First-principles data

With MACE-MPA-0 (machine-learned potential), we obtain for cotunnite HfO2 (Pnma) a volume of the conventional unit cell of 121.3 Å³ and a number of atoms in the cell of 12.

Calculations on Tl2TiF6 (P-3m1) with DFT-r2SCAN yield a volume of the conventional unit cell of 145.2 Å³ and a number of formula units Z of 1.

With PET-OMat-S (machine-learned potential), we obtain for Mn2CoGe (F-43m, no. 216) a volume of the conventional unit cell (16 atoms) of 188.2 Å³.

Calculations on BaSiO3 (Pnma, no. 62) with r2SCAN+rVV10 yield a volume of the conventional unit cell of 314.6 Å³, a number of formula units Z of 4 and a volume per atom of 15.73 Å³.

Calculations on LiBeAs (P6_3/mmc, no. 194) with PET-MAD-S 1.6 (machine-learned potential) yield a volume of the conventional unit cell (Z = 2) of 94.57 Å³.

Calculations on NiAl6 (R-3m, no. 166) with DFT-PBEsol yield a volume of the conventional unit cell (hexagonal axes) of 315.9 Å³, a number of formula units Z of 3 and a volume per atom of 15.04 Å³.

Calculations on cubic SnTe with r2SCAN+D4 yield a volume of the conventional unit cell of 254.8 Å³, a number of atoms in the cell of 8 and a volume per atom of 31.85 Å³.

With DFT-r2SCAN, we obtain for UPSe (P4/nmm, no. 129) a volume of the conventional unit cell (Z = 2) of 129.3 Å³.

With DFT-PBEsol, we obtain for Hf4V3Fe3W2 (R-3m, no. 166) a volume of the conventional unit cell (hexagonal axes) of 1103 Å³ and a number of formula units Z of 6.

With rigid-ion Morse (force field), we obtain for t-ZrO2 (remark: doubtful) a volume of the conventional unit cell (6 atoms) of 66.04 Å³.

With HSEsol, we obtain for RbNaCdTe2 (P3m1, no. 156) a volume of the conventional unit cell (Z = 1) of 175.3 Å³.

With PBE+D3(BJ), we obtain for GaS (R3m, no. 160) a volume of the conventional unit cell (hexagonal axes, 12 atoms) of 256.7 Å³.

With r2SCAN+rVV10, we obtain for InAlP2 (I-42d, no. 122) a volume of the conventional unit cell of 364.0 Å³, a number of formula units Z of 4 and a volume per atom of 22.75 Å³.

With rev-vdW-DF2, we obtain for MoTaTe4 (P-6m2, no. 187) a volume of the conventional unit cell (Z = 1) of 156.5 Å³.

With r2SCAN+rVV10, we obtain for antimonselite (Sb2Se3) a volume of the conventional unit cell (Z = 4) of 596.6 Å³ and a volume per atom of 29.83 Å³.

With DFT-r2SCAN, we obtain for HfTaCd (P4/nmm, no. 129) a volume of the conventional unit cell (Z = 2) of 121.5 Å³.